{"compound": "AsCdK4P", "space_group": "No. 160", "method": "PET-OMAD-S (machine-learned potential)", "bulk modulus [GPa]": 16}
{"compound": "BiMg3Pd12", "space_group": "No. 123", "method": "r2SCAN meta-GGA", "bulk modulus [GPa]": 144}
{"compound": "MnPt6Rh", "space_group": "No. 123", "method": "r2SCAN meta-GGA", "bulk modulus [GPa]": 244}
{"compound": "Ba3Mn2S6", "space_group": "No. 139", "method": "r2SCAN+rVV10", "bulk modulus [GPa]": 55}
{"compound": "Ga2GeN4Zn", "space_group": "No. 7", "method": "r2SCAN meta-GGA", "bulk modulus [GPa]": 192}
{"compound": "AgCuO3", "space_group": "No. 9", "method": "r2SCAN meta-GGA", "bulk modulus [GPa]": 104}
{"compound": "B4O12Si3", "space_group": "No. 1", "method": "r2SCAN+rVV10", "bulk modulus [GPa]": 24}
{"compound": "C9H10N4O4", "space_group": "No. 2", "method": "r2SCAN+rVV10", "bulk modulus [GPa]": 14}
{"compound": "Ba3CaO9Ru2", "space_group": "No. 164", "method": "r2SCAN meta-GGA", "bulk modulus [GPa]": 133}
{"compound": "AlAu4La", "space_group": "No. 65", "method": "r2SCAN meta-GGA", "bulk modulus [GPa]": 116}
{"compound": "Ru3Ta5", "space_group": "No. 166", "method": "r2SCAN meta-GGA", "bulk modulus [GPa]": 255}
{"compound": "AlInPt2Ti2", "space_group": "No. 187", "method": "r2SCAN meta-GGA", "bulk modulus [GPa]": 159}
{"compound": "K2Zn(H2P2O7)2·2H2O", "space_group": "P-1", "method": "r2SCAN meta-GGA", "bulk modulus [GPa]": 25}
{"compound": "K2NaNbO4", "space_group": "No. 82", "method": "MACE-MPA-0 (machine-learned potential)", "bulk modulus [GPa]": 33}
{"compound": "SnGe3Si8", "space_group": "P3m1", "method": "GFN1-xTB (tight binding)", "bulk modulus [GPa]": 76}
{"compound": "AgCa4Pd", "space_group": "No. 124", "method": "r2SCAN meta-GGA", "bulk modulus [GPa]": 34}